DFT results

Q: What does r2SCAN+rVV10 give for the 155Gd Mössbauer spectrum of orthorhombic GdKTe6Th in Amm2?
A: The isomer shift against a source in SmPd3 (Gd) is 0.64 mm/s, the quadrupole coupling (Gd) is 0.72 mm/s, the field gradient Vzz (Gd) is 1.63 ×10²¹ V/m² and the field gradient's asymmetry (Gd) is 0.62.